Simulation summary

Q: What does HSE give for P on Si's site in ZnGa2SiAs4 in I-42m?
A: The donor level (+1/0) above Ev is 1.40 eV, the donor level (+1/0) below Ec is 0.28 eV, the acceptor level (0/-1) above Ev is 1.48 eV and the acceptor level (0/-1) below Ec is 0.20 eV.

Task: estimate the HSE result for the complex formed by a fluorine-on-oxygen substitution and an oxygen interstitial (F(O)–O(i)) in ordered Hf0.5Zr0.5O2 in No. 7 (ordered alloy phase) (remark: the host may rearrange around F_O–O_i(+1); F_O–O_i(-1) has rearranged away from the named sites).
Answer: transition level (+1/-1) above Ev 1.89 eV and transition level (+1/-1) below Ec 3.69 eV

Q: What does HSE give for Si on Al's site in ZnAl2O4 spinel in Fd-3m?
A: The donor level (+1/0) above Ev is 5.92 eV and the donor level (+1/0) below Ec is 0.07 eV.

Q: What does r2SCAN with HSE06 band edges give for an antimony-on-tellurium substitution (Sb(Te)) in orthorhombic Zr2CaTeO8 in No. 65 (remark: further charges may be stable)?
A: The acceptor level (0/-1) above Ev is 0.94 eV and the acceptor level (0/-1) below Ec is 3.00 eV.